Q: What does DFT (r2SCAN) give for CaCoRuC2 (I-4m2)?
A: The formation enthalpy is 0.03 eV atom⁻¹.

Task: estimate the DFT (PBEsol) result for tetragonal Co4GeMn2Si (P4/nmm) (2:2 superlattice).
Answer: formation enthalpy -0.38 eV atom⁻¹

Q: What does r2SCAN+rVV10 give for orthorhombic CoSiTa (Pnma)?
A: The formation enthalpy is -0.69 eV atom⁻¹.

Q: What does RPA@r2SCAN give for rhombohedral N3WY (R3c)?
A: The formation enthalpy is -1.02 eV atom⁻¹.

Q: What does DFT (r2SCAN) give for monoclinic BiGaPt2 (P2_1/m)?
A: The formation enthalpy is -0.47 eV atom⁻¹.

Q: What does DFT (r2SCAN) give for MoAlGe (Fdd2)?
A: The formation enthalpy is -0.26 eV atom⁻¹.

Q: What does MACE-MPA-0 (machine-learned potential) give for tetragonal Al5CoPd4 (P4/mmm)?
A: The formation enthalpy is -0.81 eV atom⁻¹.

Task: estimate the r2SCAN+rVV10 result for WMoAs2Br2 (P3m1).
Answer: formation enthalpy -0.22 eV atom⁻¹

Task: estimate the SevenNet-l3i5+D3(BJ) (machine-learned potential) result for CaBi2O4 (C2/m).
Answer: formation enthalpy -1.81 eV atom⁻¹

Q: What does r2SCAN+rVV10 give for tetragonal Cl5FRb2Si (I4mm)?
A: The formation enthalpy is -2.11 eV atom⁻¹.

Task: estimate the DFT (r2SCAN) result for monoclinic NbPt3 (P2_1/m).
Answer: formation enthalpy -0.72 eV atom⁻¹

Q: What does r2SCAN+U give for triclinic O6PdV2 (P-1)?
A: The formation enthalpy is -1.91 eV atom⁻¹.

Q: What does DFT (r2SCAN) give for cubic AgCuHfIn (F-43m)?
A: The formation enthalpy is -0.09 eV atom⁻¹.

Q: What does DFT-LDA give for Sr2PbSe3 (P-3m1)?
A: The formation enthalpy is -1.57 eV atom⁻¹.

Q: What does DFT (r2SCAN) give for tetragonal K2MoO6Pa (I4/mmm)?
A: The formation enthalpy is -2.74 eV atom⁻¹.

Q: What does DFT (r2SCAN) give for hexagonal tungsten(VI) oxide (WO3) (P6_3cm)?
A: The formation enthalpy is -2.30 eV atom⁻¹.
Experimentally, WO3 (yellow, P21/c) has a formation enthalpy of -200.8 kcal/mol (298 K).